Sn2NbVO8F2 (space group No. 8) was studied in r2SCAN, where its unit cell volume (Z = 2) equals 443.6 Å³.
RbSbO2 (space group No. 15) was studied in r2SCAN, where its conventional cell volume (Z = 4) equals 337.6 Å³.